Computed values

PtGa2 (space group P-62m) by r²SCAN -> D_calc 11.50 g/cm³, energy relative to the most stable decomposition products 172 meV per atom, cohesive energy Ec 4.24 eV atom⁻¹, N(EF) 0.37 per eV per atom
orthorhombic CoMo2B2 (space group Immm, orthorhombic) by r²SCAN (remark: metallic, and in good metals electrons carry most of the heat) -> electronic thermal conductivity LσT at 300 K (Wiedemann–Franz) 36 W/m·K, bulk-to-shear modulus ratio 1.55, longitudinal acoustic velocity 8.25 km s⁻¹, transverse elastic wave velocity vt 4.86 km s⁻¹, average sound speed v_avg 5.39 km s⁻¹, T_Debye 741 K, minimum lattice contribution to the thermal conductivity 2.1 W/m·K
hexagonal InLuO3 (space group P6_3cm, hexagonal) by r²SCAN -> largest squared electromechanical coupling factor for thickness-shear vibration 0.0 %, highest e31,f under substrate clamping 0.04 C m⁻², largest energy harvesting figure of merit e31,f²/ε 0.01 GPa
monoclinic TaAlO4 (space group C2/m, monoclinic), O monovacancy, site 4i at 0.14 0 0.03 by r²SCAN with HSE06 band edges (remark: further charges may be stable) -> FWHM at 300 K of the luminescence from hole capture by a centre of charge +1 0.80 eV
rhombohedral ErKS2 (space group R-3m, rhombohedral), at 600 K by r²SCAN+rVV10 -> frequency below which phonons contribute 50% of κL in 100 nm grains 72 1/cm, frequency below which phonons contribute 90% of κL in 100 nm grains 133 1/cm
monoclinic Y2K5Si4O13F (space group P2_1/m, monoclinic), Ba at the K position, site 2e at 0.3 0.25 0.49, in the growth that favours it most by r²SCAN with HSE06 band edges (remark: further charges may be stable) -> formation energy at the VBM for charge state +1 -3.66 eV, formation energy at the VBM for charge state -1 8.94 eV
LaEu2SnN (space group P4/mmm) by r²SCAN+rVV10 -> absorption cross section per particle volume (C_abs/V) for a small sphere immersed in water, 400 to 700 nm 14 μm²/μm³, absorption cross section per particle volume (C_abs/V) for a small sphere immersed in water, 700 to 1350 nm 5.7 μm²/μm³
cubic Ga2RuSc (space group Fm-3m, cubic) by r²SCAN -> average Bader volume per Sc atom 10.3 Å3, average Bader volume per Ru atom 20.2 Å3, average Bader volume per Ga atom 15.3 Å3